We ran HSE06 on LuBiO2 in R-3m, no. 166 and found that its theoretical VBM–CBM gap is 0.00 eV.
When Cs2Pu2HfSe6 in C2/m is calculated with HSE06, the theoretical VBM–CBM gap is 1.60 eV.